First-principles data

## GaSH (P-6m2, hexagonal)
DFT-LDA results
volume of the conventional unit cell (Z = 1): 34.55 Å³

## La2N2S (C2/c)
r²SCAN+rVV10 results
volume of the conventional unit cell (20 atoms): 378.0 Å³

## Sn2MnTe4 (C2/m)
HSE06 hybrid DFT results
remark: doubtful: it relaxed to a cell whose proportions differ from the given one's by over 8%
unit-cell volume: 433.3 Å³
number of atoms in the cell: 14
volume per atom: 30.95 Å³

## Na2Ag2NpSe4 (C2/m, monoclinic)
r2SCAN meta-GGA results
cell volume: 442.3 Å³
number of formula units Z: 2

## LiFeP (P4/nmm, tetragonal)
DFT (PBEsol) results
volume of the conventional unit cell (6 atoms): 78.60 Å³

## α-quartz SiO2 (P3_121, trigonal)
Vashishta (force field) results
unit-cell volume (Z = 3): 113.2 Å³
volume per atom: 12.58 Å³

## Nb2Te4O13 (Pc, monoclinic)
r2SCAN meta-GGA results
unit cell volume: 569.2 Å³
number of formula units Z: 2

## Hf6AlSn (Pm-3, cubic)
DFT (PBEsol) results
unit cell volume (Z = 1): 163.7 Å³
volume per atom: 20.46 Å³